- ScIn₃S₆ [R3], n-type conduction: HSE06 + SOC highest power factor normalised by the relaxation time at 300 K with a Seebeck coefficient of magnitude no less than 100 microvolts per K 2.2 ×10¹⁰ W/(m K² s), highest power factor normalised by the relaxation time at 600 K with a Seebeck coefficient of magnitude no less than 100 microvolts per K 11 ×10¹⁰ W/(m K² s)
- ZnGe(PO₄)₂ [C2/m], holes in the valence band: HSE06 + SOC peak thermoelectric power factor per relaxation time at 300 K 5.8 ×10¹⁰ W/(m K² s), peak thermoelectric power factor per relaxation time at 600 K 15 ×10¹⁰ W/(m K² s), peak thermoelectric power factor per relaxation time at 900 K 22 ×10¹⁰ W/(m K² s)
- Cd₄SiS₆ [Cc], holes in the valence band: r2SCAN + SOC peak thermoelectric power factor per relaxation time at 300 K 9.9 ×10¹⁰ W/(m K² s), peak thermoelectric power factor per relaxation time at 600 K 25 ×10¹⁰ W/(m K² s), peak thermoelectric power factor per relaxation time at 900 K 34 ×10¹⁰ W/(m K² s)
- Ga₃BN₄ [Cm], n-type conduction: HSE06 + SOC peak thermoelectric power factor per relaxation time at 300 K 2.2 ×10¹⁰ W/(m K² s), peak thermoelectric power factor per relaxation time at 600 K 6.0 ×10¹⁰ W/(m K² s), peak thermoelectric power factor per relaxation time at 900 K 11 ×10¹⁰ W/(m K² s)